Computed values

Formula; Symmetry; Functional; Result
Sr3PtAu3; C2/m; r²SCAN; "cell volume 770.6 Å³; number of atoms in the cell 28"
ordered GaP0.4As0.6; R3m, No. 160; MACE-MPA-0 (machine-learned potential); "volume of the conventional unit cell (hexagonal axes) 674.9 Å³; number of atoms in the cell 30"
Cr5Ge3; I4/mcm; optB88-vdW; unit cell volume (32 atoms) 414.4 Å³
lead tin sulfide PbSnS2; P4/mmm, No. 123; HSE06; "unit cell volume (Z = 1) 102.4 Å³; volume per atom 25.61 Å³"
Ni-Ag-Cu compound Ni3Ag2Cu7; P-4m2, No. 115; PBEsol; "cell volume V (12 atoms) 143.1 Å³; volume per atom 11.92 Å³"
barium yttrium oxide Ba3Y4O9; R32, No. 155; r²SCAN; "cell volume V (hexagonal axes) 818.9 Å³; number of atoms in the cell 48; volume per atom 17.06 Å³"
yttrium ruthenium telluride Y2RuTe; R-3m, No. 166; SevenNet-0 (machine-learned potential); "cell volume (hexagonal axes) 318.5 Å³; number of atoms in the cell 12"
Pt-Au-Sn compound PtAuSn2; P-3m1, No. 164; PET-OMAD-S (machine-learned potential); cell volume V (4 atoms) 84.40 Å³
rubidium silver iron chloride Rb2AgFeCl6; Fm-3m, No. 225; HSE06; "cell volume 1073 Å³; number of atoms in the cell 40"
lanthanum oxysulfate; C2/c, No. 15; r²SCAN+rVV10; "cell volume 489.2 Å³; number of atoms in the cell 36"
Ba-Sr-Zn compound BaSrZn5; Pnma, No. 62; r²SCAN; volume of the unit cell (Z = 4) 647.4 Å³
ZnGaNO; Pca2_1, No. 29; PET-OMat-S (machine-learned potential); "unit cell volume (Z = 4) 193.4 Å³; volume per atom 12.09 Å³"